formula & symmetry & functional & remark & result \\
\hline
MgCd$_{4}$S$_{3}$Se$_{2}$ & Cm & LDA & - & volume of the conventional unit cell 394.7 Å³; number of atoms in the cell 20; volume per atom 19.74 Å³ \\
Mg$_{4}$ZrN$_{4}$ & P$\bar{1}$ & HSE06 & - & unit cell volume (Z = 2) 229.1 Å³ \\
Y2Mg3In3 & Pmmm & r2SCAN & - & volume of the unit cell 193.1 Å³; number of formula units Z 1 \\
Ag$_{2}$Ru$_{5}$ & I4/mmm & MACE-MPA-0 (machine-learned potential) & - & unit-cell volume 211.0 Å³; number of formula units Z 2 \\
CdGa$_{4}$Bi$_{4}$Se & R3m & MACE-MPA-0 (machine-learned potential) & - & unit cell volume (hexagonal axes, Z = 3) 962.3 Å³ \\
InAlS$_{3}$ & R$\bar{3}$ & WC & - & volume of the conventional unit cell (hexagonal axes, 30 atoms) 595.1 Å³ \\
La$_{5}$YSb$_{6}$ & C2/m & PET-MAD-S 1.6 (machine-learned potential) & - & unit cell volume (24 atoms) 821.9 Å³ \\
yttrium orthoborate & Pnma & PBEsol & doubtful: it relaxed to a cell whose proportions differ from the given one's by over 8% & cell volume (Z = 4) 211.2 Å³ \\
ordered SrTe$_{0.5}$S$_{0.5}$ & P4/mmm & PBEsol+D3(BJ) & - & unit cell volume 121.6 Å³; number of atoms in the cell 4 \\
CuAl$_{3}$ & P4/mmm & PET-OMat-S (machine-learned potential) & - & unit cell volume 59.49 Å³; number of formula units Z 1; volume per atom 14.87 Å³ \\
YbMnB$_{4}$ & P6/mmm & r2SCAN & - & unit cell volume (Z = 1) 56.46 Å³ \\
ScHfFe4 & F-43m & PET-OMat-S (machine-learned potential) & - & unit-cell volume (Z = 4) 337.6 Å³ \\